Computed values

## TaZr₇ (Fm3̄m)
r²SCAN results
Vzz at the Ta nucleus: 0.00 ×10²¹ V/m²

## BaPd₂Pt (R3̄m)
r²SCAN results
Vzz at the Pd nucleus: -8.76 ×10²¹ V/m²
magnitude of the Pd quadrupole coupling constant: 140 MHz
highest Pd NQR frequency: 41.9 MHz

## Au₂Y (Cmcm)
r²SCAN results
Vzz at the Y nucleus: -1.20 ×10²¹ V/m²
η of the EFG at Y: 0.80

## RbNaAs2O6 (C2/c)
r²SCAN results
Vzz at the Rb nucleus: 0.20 ×10²¹ V/m²
η of the EFG at Rb: 0.52
magnitude of the Rb quadrupole coupling constant: 0.655 MHz
highest Rb NQR frequency: 0.342 MHz
Vzz at the Na nucleus: -2.47 ×10²¹ V/m²
η of the EFG at Na: 0.22

## Ca₃Er₂N₆U (C2/m)
r²SCAN results
Vzz at the U nucleus: 18.0 ×10²¹ V/m²
η of the EFG at U: 0.06

## AsHgNa (Fddd)
r2SCAN+rVV10 results
Vzz at the Na nucleus: -0.90 ×10²¹ V/m²
η of the EFG at Na: 0.29
magnitude of the Na quadrupole coupling constant: 2.26 MHz
highest Na NQR frequency: 1.15 MHz
Vzz at the As nucleus: -20.0 ×10²¹ V/m²
η of the EFG at As: 0.59

## Br₄CdLiTl (P2₁/m)
r2SCAN+rVV10 results
Vzz at the Cd nucleus: -10.3 ×10²¹ V/m²
η of the EFG at Cd: 0.49

## Cu₂O₄Sb₂Se₂Zr (I4/mmm)
r²SCAN results
Vzz at the O nucleus: -3.20 ×10²¹ V/m²
η of the EFG at O: 1
magnitude of the O quadrupole coupling constant: 1.98 MHz
highest O NQR frequency: 0.525 MHz
Vzz at the Se nucleus: 9.27 ×10²¹ V/m²
η of the EFG at Se: 0.00

## Cs2HgNpCl6 (Pmmn)
r2SCAN+rVV10 results
Vzz at the Cs nucleus: 4.80 ×10²¹ V/m²
η of the EFG at Cs: 0.37
magnitude of the Cs quadrupole coupling constant: 0.398 MHz
highest Cs NQR frequency: 0.084 MHz

## Na2NiS2 (Cmc21)
r²SCAN results
Vzz at the Ni nucleus: -12.2 ×10²¹ V/m²
η of the EFG at Ni: 0.01
magnitude of the Ni quadrupole coupling constant: 47.7 MHz
highest Ni NQR frequency: 23.8 MHz

## Rh₇Sn (Fm3̄m)
r²SCAN results
Vzz at the Sn nucleus: 0.00 ×10²¹ V/m²

## CaAlTaO5 (P21/c)
r²SCAN results
Vzz at the Ca nucleus: 5.74 ×10²¹ V/m²
η of the EFG at Ca: 0.34
magnitude of the Ca quadrupole coupling constant: 5.67 MHz
highest Ca NQR frequency: 1.20 MHz
Vzz at the Al nucleus: 0.88 ×10²¹ V/m²
η of the EFG at Al: 0.79

## HfMg₂Pd₃ (P4/mmm)
r²SCAN results
Vzz at the Mg nucleus: -0.15 ×10²¹ V/m²
η of the EFG at Mg: 0.00
magnitude of the Mg quadrupole coupling constant: 0.726 MHz
highest Mg NQR frequency: 0.218 MHz
Vzz at the Hf nucleus: 2.58 ×10²¹ V/m²
η of the EFG at Hf: 0.00

## F₆HgRhTl (P312)
r²SCAN results
Vzz at the Tl nucleus: -3.55 ×10²¹ V/m²
η of the EFG at Tl: 0.00
Vzz at the Rh nucleus: -2.53 ×10²¹ V/m²
η of the EFG at Rh: 0.00
Vzz at the F nucleus: 12.2 ×10²¹ V/m²
η of the EFG at F: 0.85

## Ge₂InLiO₆ (C2/c)
r²SCAN results
Vzz at the Li nucleus: -0.23 ×10²¹ V/m²
η of the EFG at Li: 0.37
magnitude of the Li quadrupole coupling constant: 0.225 MHz
highest Li NQR frequency: 0.115 MHz
Vzz at the In nucleus: -4.31 ×10²¹ V/m²
η of the EFG at In: 0.65

## Cl₈K₂Sn₃ (C2/m)
r2SCAN+rVV10 results
Vzz at the K nucleus: 0.74 ×10²¹ V/m²
η of the EFG at K: 0.71
magnitude of the K quadrupole coupling constant: 1.08 MHz
highest K NQR frequency: 0.583 MHz